DFT results

- MgSeO4 (space group Cmcm), at 600 K: r2SCAN 50% quantile of the κL-weighted phonon frequency distribution 93 1/cm, 90% quantile of the κL-weighted phonon frequency distribution 236 1/cm
- GaCs3Te4 (space group Imm2): r2SCAN+rVV10 barycentre of the filled part of the Te 5s band referenced to the Fermi energy -10.16 eV, number of 5p electrons per tellurium atom in filled states 4.7, barycentre of the filled part of the Te 5p band referenced to the Fermi energy -1.38 eV
- VAgP2S6 (space group P2/c): r2SCAN+rVV10 CBM effective mass 5.20 m0
- weberite-type La3TaO7 (space group Cmcm): r2SCAN elastic stiffness constant C44 93.9 GPa, elastic stiffness constant C55 71.5 GPa, elastic stiffness constant C66 68.5 GPa
- BaH4Se3 (space group Pmc21): r2SCAN+rVV10 convex hull distance ΔE_hull 8 meV atom⁻¹, cohesion energy 3.09 eV per atom, density ρ 3.87 g/cm^3
- ZrHfBa2N4 (space group P4/nmm), (102) slab: r2SCAN surface formation energy 1.17 J/m²
- Sr2Au2ZnSi5 (space group Amm2): PBEsol density of states within about 0.4 eV of the Fermi energy 0.332 states/eV per atom, shear modulus (VRH average) 35.99 GPa, E_VRH 94.38 GPa, max. Γ phonon freq. (computed cell) 350.0 1/cm, Poisson's ratio (Hill) 0.311, longitudinal sound speed in the polycrystalline material 4.433 km s⁻¹
- AlInScN3 (space group P3m1), uniaxial [0001] strain of -1.2%: LAK computed electronic band gap 1.64 eV
- C3H4Cl2N4O4 (space group Cc): r2SCAN+rVV10 hole effective mass at 20 degrees from the crystallographic a direction 15 m0, hole eff. mass (8° from [101]) 31 m0
- Al3Mn8Hf (space group P3m1): r2SCAN average net Bader charge per Hf atom 1.27 e, average net Bader charge per Mn atom -0.39 e, average net Bader charge per Al atom 0.61 e
- Ir5Y6 (space group Immm): r2SCAN real part ε1 of the complex permittivity for 633 nm light -5.7, imaginary part of the relative permittivity at 633 nm 9.8
- Sn3Ga2Sr2 (space group Cmcm): r2SCAN mean atoms-in-molecules (AIM) basin volume for Sr 21.2 Å^3, mean atoms-in-molecules (AIM) basin volume for Ga 23.7 Å^3, mean atoms-in-molecules (AIM) basin volume for Sn 36.7 Å^3
- GaZn3AgS5 (space group P1), N at the S position, 1a site, fractional coordinates 0.14, 0.52, 0.61, growth limit where the defect forms most readily: r2SCAN with HSE06 band edges (remark: further charges may be stable) charge-state +1 formation energy (EF at the VB maximum) 3.97 eV, charge-state 0 formation energy (EF at the VB maximum) 3.34 eV, charge-state -1 formation energy (EF at the VB maximum) 3.72 eV
- Cs2AgSbI6 (space group Fm-3m): r2SCAN+rVV10 average volume per atom 42.2 A^3/atom
- TiZr4N5 (space group C2/m): BLYP (remark: doubtful: it includes the strain energy of another functional's geometry) heat of formation -1.58 eV per atom
- Ga3Co6Fe (space group P21/m), (10-2) slab, slab: large: RPBE E_ads(N) from RPBE -0.64 eV, E_ads(O) from RPBE -0.01 eV, ΔE_N* − ΔE_O* (RPBE) -0.63 eV